PbMgSSe (P4/mmm, no. 123) was studied in r2SCAN, where its unit cell volume (Z = 1) equals 97.61 Å³ and its volume per atom equals 24.40 Å³.
Within r2SCAN, RbNa2SbO4 (I222) is found to have a unit cell volume (16 atoms) of 270.8 Å³ and a volume per atom of 16.93 Å³.